AuCdGaTe3 (space group P1, No. 1) by B3LYP → unit-cell volume 203.1 Å³, number of atoms in the cell 6